formula  symmetry  case  method  energy of defect formation with the Fermi level at the gap centre [eV]
Ga2AlSb3  I-4m2  substitutional Mg on the Ga site, in the growth that favours it most  r2SCAN+rVV10 with HSE06 band edges  0.34